When SrAg4In2Al (space group R-3m, rhombohedral) is calculated with r2SCAN, the heat of formation is -0.15 eV/atom.
We ran PBEsol on a neutral Sn-on-Se antisite (site 7 of 8) in a sheet of Zr2TaSnSe8 (36-atom cell) and found that its DOS within ~0.4 eV of EF is 0.228 states/eV per atom.
We ran r2SCAN+rVV10 on cubic ScSe(100) on rock-salt MgO(100) (remark: this method failed a lab check: work of separation) and found that its work of separation W_sep is 0.373 J/m^2.
We ran r2SCAN+U on Ba2FeO3F (space group P4/nmm, tetragonal) (at 600 K) and found that its median speed of heat-carrying phonons along the highest-κ direction is 2.1 km/s and its median τ of heat-carrying phonons along the κ_max direction is 3.4 ps.
When HfNb2Ir (space group F-43m, cubic) is calculated with r2SCAN, the Hf 5d orbital occupancy per atom is 3.0, the occupied Hf 5d band centre relative to EF is -2.30 eV, the Nb 4d orbital occupancy per atom is 4.3, the occupied Nb 4d band centre relative to EF is -1.91 eV, the Ir 5d orbital occupancy per atom is 7.8 and the occupied Ir 5d band centre relative to EF is -3.45 eV.
We ran r2SCAN on Ti2FeGa (space group P4/mmm, tetragonal) and found that its reflectance at 450 nm is 50 %, its reflectance at 550 nm is 51 %, its reflectance at 633 nm is 53 % and its reflectance at 650 nm is 53 %.
When Ba3SrS4 (space group Cmmm) is calculated with r2SCAN+rVV10, the b-axis electron effective mass is 0.44 m₀, the electron effective mass along the c axis is 0.48 m₀ and the electron effective mass along a is 0.48 m₀.
We ran r2SCAN+U+rVV10 on RbLiCoI4 (space group P21/m, monoclinic) and found that its shortest Co–I bond length is 2.59 Å, its shortest Li–I bond length is 2.76 Å and its shortest Rb–I bond length is 3.67 Å.